Ti₂PtNiGe₂ (titanium platinum nickel germanide) (R3m, rhombohedral)
functional: r2SCAN meta-GGA
Debye temperature (elastic): 394.2 K

YBiV₂O₈ (yttrium bismuth vanadium oxide) (I-4m2, tetragonal)
functional: PET-OMat-S+D3(BJ) (machine-learned potential)
Debye temperature (elastic): 395.2 K

Al₂S₃ (aluminum sulfide) (I4₁md, tetragonal)
functional: r2SCAN meta-GGA
Debye temperature (elastic): 374.3 K

SnZrPtSTe₄Se (Cm, monoclinic)
functional: r2SCAN meta-GGA
Debye temperature (elastic): 163.8 K

LiO2Br (Cmcm), on the lattice of LiO2Cl
functional: rev-vdW-DF2
Debye temperature (elastic): 324.7 K

ordered Mg₀.₂Zn₀.₈S₀.₆Se₀.₄ (R3m, rhombohedral)
functional: r2SCAN meta-GGA
Debye temperature (elastic): 318.5 K

Mo-Ru-Cu compound Mo₃Ru₂Cu₃ (Amm2, orthorhombic)
functional: DFT (PBEsol)
Debye temperature (elastic): 326.0 K

ordered Ba₀.₅Ca₀.₅S₂ (P2/c, monoclinic)
functional: MACE-MPA-0 (machine-learned potential)
Debye temperature (elastic): 216.5 K

BaPt₃O₆ (barium platinum oxide) (Cmmm, orthorhombic)
functional: r2SCAN meta-GGA
Debye temperature (elastic): 323.3 K